Computed values

monolayer WS2 on Au(111) was studied in r2SCAN+rVV10, where its Wad (unrelaxed) equals 0.584 J m-2, its monolayer–substrate separation equals 2.914 Å, its work function Φ of the contact equals 5.280 eV and its shift of the vacuum level caused by the 2D overlayer equals -0.636 eV. Within r2SCAN+rVV10, monolayer Sb2Te3 on a NbC(100) electrode (remark: the sheet didn't stay whole) is found to have a Wad (unrelaxed) of 0.663 J m-2, a monolayer–substrate separation of 2.989 Å, a work function Φ of the contact of 3.763 eV and a shift of the vacuum level caused by the 2D overlayer of 0.389 eV. monolayer GeS on a ZrN(100) electrode was studied in r2SCAN+rVV10 (remark: the sheet didn't stay whole), where its Wad (unrelaxed) equals 1.26 J m-2, its monolayer–substrate separation equals 2.81 Å, its work function Φ of the contact equals 2.23 eV and its shift of the vacuum level caused by the 2D overlayer equals 1.41 eV. monolayer PtTe2 on an Ir(110) electrode was studied in r2SCAN+rVV10, where its Wad (unrelaxed) equals 2.310 J m-2, its monolayer–substrate separation equals 2.108 Å and its work function Φ of the contact equals 4.925 eV. monolayer SnSe2 on an AuIn2(111) electrode was studied in r2SCAN+rVV10, where its Wad (unrelaxed) equals 0.816 J m-2, its monolayer–substrate separation equals 2.30 Å, its work function Φ of the contact equals 4.24 eV and its shift of the vacuum level caused by the 2D overlayer equals 0.830 eV. monolayer MoSe2 on a Pb(100) electrode was studied in r2SCAN+rVV10, where its Wad (unrelaxed) equals 0.375 J m-2, its monolayer–substrate separation equals 3.33 Å, its work function Φ of the contact equals 3.98 eV and its shift of the vacuum level caused by the 2D overlayer equals 0.357 eV. monolayer ZrNCl on Zr(10-10) was studied in r2SCAN+rVV10 (remark: the sheet didn't stay whole), where its Wad (unrelaxed) equals 1.22 J m-2, its monolayer–substrate separation equals 2.40 Å, its work function Φ of the contact equals 3.83 eV and its shift of the vacuum level caused by the 2D overlayer equals 0.619 eV. monolayer α-In2Se3 (octahedral In down) on a W(110) electrode was studied in r2SCAN+rVV10 (remark: the sheet didn't stay whole), where its Wad (unrelaxed) equals 5.13 J m-2, its monolayer–substrate separation equals 1.97 Å, its work function Φ of the contact equals 4.99 eV and its shift of the vacuum level caused by the 2D overlayer equals -0.732 eV. Within r2SCAN+rVV10, monolayer ZrSe2 on Pd(110) is found to have a Wad (unrelaxed) of 1.59 J m-2, a monolayer–substrate separation of 2.00 Å and a work function Φ of the contact of 4.82 eV. monolayer MoSi2N4 on a VS2 electrode was studied in r2SCAN+rVV10, where its Wad (unrelaxed) equals 0.314 J m-2, its monolayer–substrate separation equals 3.27 Å, its work function Φ of the contact equals 5.77 eV and its shift of the vacuum level caused by the 2D overlayer equals -0.366 eV. Within r2SCAN+rVV10, monolayer α-In2Se3 (tetrahedral In down) on Pd(110) is found to have a Wad (unrelaxed) of 1.383 J m-2, a monolayer–substrate separation of 1.941 Å, a work function Φ of the contact of 4.795 eV and a shift of the vacuum level caused by the 2D overlayer of 1.224 eV. Within r2SCAN+rVV10, monolayer SnSe on a Cu(110) electrode (remark: the sheet didn't stay whole) is found to have a Wad (unrelaxed) of 1.48 J m-2, a monolayer–substrate separation of 1.96 Å, a work function Φ of the contact of 4.46 eV and a shift of the vacuum level caused by the 2D overlayer of -0.434 eV.